Calculated properties

## NbMo3Co8 in P-4m2
DFT (r2SCAN) results
remark: another spin order may be lower
net moment per formula unit: 15.55 μB

## Ni2TiAl in Fm-3m, cubic
r²SCAN-L results
net magnetic moment: 0.00 μB per formula unit

## Mn3Ni3GeP2 in P-6
DFT (PBEsol) results
remark: another spin order may be lower
net magnetic moment: 7.74 μB/formula unit

## RbKNaSb in F-43m, cubic
r²SCAN+rVV10 results
magnetic moment per formula unit: 0.00 μB

## (S2F3)(AsF6) in P1
r²SCAN+D4 results
magnetic moment per formula unit: 0.00 μB

## LiTiO2 in I41/amd, tetragonal
DFT (r2SCAN) results
magnetic moment: 0.00 μB per formula unit

## LaZnSnH in P3m1
hybrid DFT (HSE06) results
total magnetic moment: 0.00 μB/formula unit

## Ag2MnAlSe4 in I-4, tetragonal
r²SCAN+rVV10 results
total magnetization per formula unit: 4.0 Bohr magnetons